Task: estimate the DFT-r2SCAN result for PdAgZn4 in Cmmm.
Answer: ε2^inter(0.5 eV) 17, ε2^inter(0.75 eV) 18, ε2^inter(1 eV) 18, ε2^inter(1.25 eV) 29, ε2^inter(1.5 eV) 18 and ε2^inter(2 eV) 10

Q: What does r²SCAN+rVV10 give for cubic AlLa3O in Pm-3m, No. 221?
A: The ε2^inter(0.5 eV) is 29, the ε2^inter(0.75 eV) is 35, the ε2^inter(1 eV) is 25, the ε2^inter(1.25 eV) is 26, the ε2^inter(1.5 eV) is 28 and the ε2^inter(2 eV) is 19.

Q: What does r²SCAN+rVV10 give for rhombohedral YLa3Ba3Se8 in R-3m, No. 166?
A: The ε2^inter(3 eV) is 0.38 and the ε2^inter(5 eV) is 6.1.

Task: estimate the DFT-r2SCAN result for orthorhombic VTaB2 in Amm2, No. 38.
Answer: ε2^inter(0.5 eV) 62, ε2^inter(0.75 eV) 49, ε2^inter(1 eV) 40, ε2^inter(1.25 eV) 37, ε2^inter(1.5 eV) 29 and ε2^inter(2 eV) 19

Q: What does DFT-r2SCAN give for tetragonal Ga4PtPd3Ba2 in P-4m2, No. 115?
A: The ε2^inter(3 eV) is 6.3 and the ε2^inter(5 eV) is 4.9.

Task: estimate the DFT-r2SCAN result for orthorhombic InPtLa2 in Cmcm, No. 63.
Answer: ε2^inter(0.5 eV) 71, ε2^inter(0.75 eV) 53, ε2^inter(1 eV) 33, ε2^inter(1.25 eV) 24, ε2^inter(1.5 eV) 19 and ε2^inter(2 eV) 14

Task: estimate the DFT-r2SCAN result for orthorhombic PdRhNiSc in Pmmm, No. 47.
Answer: ε2^inter(3 eV) 19 and ε2^inter(5 eV) 7.9

Q: What does DFT-r2SCAN give for tetragonal CuMnLaSi2 in I-4m2, No. 119?
A: The ε2^inter(3 eV) is 15 and the ε2^inter(5 eV) is 10.